Computed values

When aluminium monotelluride (P63/mmc) is calculated with r2SCAN + spin-orbit coupling (remark: The undoped crystal's own electrons and holes change the coefficient by 10 μV/K or more up to 10¹⁸ per cm³ at 900 K, and the second set's often at heavier doping and lower temperature too. Those values hang on the gap, and on giving electrons and holes the same relaxation time. r2SCAN usually makes a gap too narrow. HSE06 gives these bands a gap of 1.38 eV), the Seebeck tensor component Saa at 600 K without doping is -596 μV K⁻¹, the Seebeck tensor component Saa at 900 K without doping is -438 μV K⁻¹ and the c-axis Seebeck coefficient αc (undoped, T = 600 K) is 520 μV K⁻¹.